Formula, Space group, Case, Functional, Remark, Result
LaAgZnAl₂, #119, -, GGA-PBEsol, -, energy of formation -0.39 eV per atom
MgZn₂In₂O₆, #160, -, SevenNet-l3i5 (machine-learned potential), -, energy of formation -1.66 eV per atom
SrBiCoRuO₆, #7, -, r2SCAN+U shifted to the HSE06 gap, -, refractive index at 589 nm (along b) 2.99; refractive index at 589 nm (at 57° from c) 3.03; refractive index at 589 nm (at 21° from a) 3.17
Sr2ZnGe2OS6, P-421m, (111) surface, r2SCAN+rVV10, -, surface energy 0.75 J/m²
Ni₇PdSi₈, #2, 600 K, r²SCAN, -, median free path (heat carriers) 22 nm; median speed (heat carriers) 3.8 km/s; median lifetime (heat carriers) 5.2 ps
Ca₃YAs₃, #198, -, r2SCAN+SOC, -, r2SCAN gap with the coupling 1.27 eV
Ag₂AuPSe₄ (120) surface, #31, -, r²SCAN, perhaps lowered by a distortion, surface energy 0.18 J/m²
CuReN₂, #194, -, r²SCAN, -, shear modulus 116 GPa; Young's modulus 306 GPa
orthorhombic BaAg₂(121)/hexagonal Zr₂N₂S(0001) interface, -, -, r2SCAN+rVV10, this method failed a lab check: work of separation, work of separation 0.96 J/m²
cubic copper(111)/orthorhombic calcium chloride (100) interface, -, -, r2SCAN+rVV10, this method failed a lab check: work of separation, work of separation 0.432 J/m²
tetragonal lead titanate, -, iron interstitial, r2SCAN with HSE06 band edges, further charges may be stable, transition level above valence band (+1/0) 2.57 eV; transition level below conduction band (+1/0) 0.50 eV
NaGdTi₂O₆, #31, -, r²SCAN, -, net moment 0.70 μB per atom
K2SrHfH8, I-4, -, r²SCAN, -, energy above hull 58 meV/atom; cohesive energy 2.81 eV/atom; density 3.42 g/cm³; formation energy with spin-orbit coupling -0.432 eV/atom
α-AgSbS2, C2/c, +2.4% biaxial strain in the (100) plane, PET-OMat-S (machine-learned potential), -, "energy relative to the unstrained cell 2.244 meV/atom; mean in-plane stress, positive in tension 0.565 GPa"
SrZnSb₂, #129, -, r2SCAN+rVV10, -, mean Bader charge (Sr) 1.39 e; mean Bader charge (Zn) 0.29 e; mean Bader charge (Sb) -0.84 e
amorphous germanium dioxide/4H-SiC, -, -, r2SCAN with hybrid band edges, a learned potential made the glass, hole barrier 3.454 eV
LaPt₃Si, #99, -, r²SCAN, -, unscreened plasma energy of free electrons 4.40 eV; least unscreened plasma energy over polarisations 3.98 eV; lowest plasmon 13.98 eV; plasmonic quality −ε1/ε2 at 633 nm 0.29; sunlight absorbed by an opaque piece 42 %; daylight through a 10 nm film 28 %
Ba₃Ag₂Ge₄, #12, -, r²SCAN, -, energy of formation -0.55 eV per atom
kesterite-type Ag₂ZnGeS₄, -, nitrogen at the sulfur position, r2SCAN with HSE06 band edges, -, unpaired electrons (charge 0) 1; unpaired electrons (charge -1) 0.00
chromium(110)–polar orthorhombic hafnia-structured zirconia(210) interface, -, -, r2SCAN+rVV10, this method failed a lab check: a work of adhesion's change between two substrates, work of separation 1.58 J/m²; work of adhesion (at most twice the metal's surface energy) 1.58 J/m²; contact angle 120 degrees
Ag₆NiF₁₂, #148, -, HSE06, -, calculated gap of one spin 4.26 eV
Ba₃ScAl₂O₈, #12, -, r²SCAN, -, elastic constant (C11) 193 GPa; elastic constant (C12) 64.6 GPa; elastic constant (C13) 49.2 GPa; elastic constant (C22) 221 GPa; elastic constant (C23) 50.6 GPa; elastic constant (C33) 201 GPa
La₂Cu₂Zn, #65, -, r²SCAN, -, plasma frequency 3.96 eV; rms Fermi velocity 4.22 ×10⁵ m/s; resistivity times mean free path 14.7 ×10⁻¹⁶ Ω m²; lowest plasma frequency 3.49 eV; highest plasma frequency 4.49 eV; resistivity times mean free path along best axis 11.5 ×10⁻¹⁶ Ω m²
EuSc3(BO3)4, C2/c, -, r²SCAN, -, electron mass (at 6° from the normal to the bc plane) 47 m_e